First-principles data

Compound	Space group	Method	Result
Tl2Mg(CO3)2	R-3	r2SCAN+rVV10 shifted to the HSE06 gap	refractive index at 589 nm (E ⊥ c) 2.07; nc(589 nm) 1.86
Sc3PuS6	P21/m	r2SCAN shifted to the HSE06 gap	index of refraction for b-polarized light (589 nm) 2.78; index of refraction at 40° to the a-axis for a wavelength of 589 nm 2.95; refractive index n for 589 nm light polarised at 21° to the c axis 2.97
NbO2	P2_1/c	r2SCAN shifted to the HSE06 gap	refractive index n for 589 nm light polarised at 5° to the c axis 3.26; index of refraction for b-polarized light (589 nm) 3.15; refractive index at 589 nm nearly normal to the bc plane 3.65
K3VBr6	R-3c	r2SCAN+U+rVV10 shifted to the HSE06 gap	refractive index at 589 nm (E ⊥ c) 1.83; nc(589 nm) 1.82
K2PaV2O7	C2/m	r2SCAN+U shifted to the HSE06 gap	index of refraction at 53° to the a-axis for a wavelength of 589 nm 0.72; refractive index n for 589 nm light polarised at 36° to the c axis 2.10; index of refraction for b-polarized light (589 nm) 2.20
KC3O3	Fddd	r2SCAN shifted to the HSE06 gap	refractive index for 589 nm light polarised parallel to the a-axis 4.69; index of refraction for b-polarized light (589 nm) 1.67; nc(589 nm) 2.47
Zn3AsI3	Pm	r2SCAN+rVV10 shifted to the HSE06 gap	index of refraction at 25° to the a-axis for a wavelength of 589 nm 2.52; refractive index n for 589 nm light polarised at 25° to the c axis 2.54; index of refraction for b-polarized light (589 nm) 2.55
Li2Dy2HfS6	C2/m	r2SCAN shifted to the HSE06 gap	index of refraction at 589 nm for light polarized perpendicular to the ab-plane 2.41; refractive index for 589 nm light polarised parallel to the a-axis 2.61; index of refraction for b-polarized light (589 nm) 2.63